Simulation summary

r2SCAN+U+rVV10 gives Cl3 Cs2 F1 V1 [Immm] an energy above the hull (EAH) of 62 meV per atom and a density of 3.84 g/cm^3.
PBEsol0 predicts that Bi1 Br1 Ca4 Te2 [I4/mmm] (1 GPa) has a mean atomic volume of 30 Å³/atom.
r2SCAN+rVV10 gives Hg2TeSe [P-4m2] a solar absorptance of an opaque sample of 67 %, a light transmittance τ$_{v}$ of a 10 nm layer of 43 %, a spectral width of the indefinite-permittivity range of 0.00 eV and a mean imaginary part of the interband dielectric function from 800 to 2500 nm of 4.8.
r2SCAN+rVV10 with HSE06 band edges gives P42/nmc ZrO2(001) on Fm-3m LiF(100) an E$_{v}$(film) - E$_{v}$(substrate) of 1.56 eV and an E$_{c}$(film) - E$_{c}$(substrate) of -4.59 eV.
band alignment in G0W0 (on r2SCAN's bands) predicts that the Ga2 In1 Te3(20-1) surface [C2/m] has an ionisation energy of the most stable surface (G₀W₀) of 5.74 eV and a surface EA (G0W0) of 3.93 eV.
DFT-r2SCAN gives the 151Eu Mössbauer spectrum of EuZn2P2 [P-3m1] a Eu Mössbauer isomer shift with respect to EuF$_{3}$ of -10.0 mm/s, a Mössbauer quadrupole coupling of europium of -1.19 mm/s, an EFG tensor eigenvalue V$_{zz}$ for Eu of -0.95 ×10²¹ V/m² and a η$_{Q}$(Eu) of 0.00.
DFT-PBEsol gives Bi2 Cs1 F7 [Cmmm] an E$_{f}$ of -2.5 eV per atom.
DFT-r2SCAN gives Fe4 Ge1 Ni2 Si1 [P-4m2] a real part of the dielectric function at 633 nm of -0.66 and an imaginary part of the dielectric function at 633 nm of 20.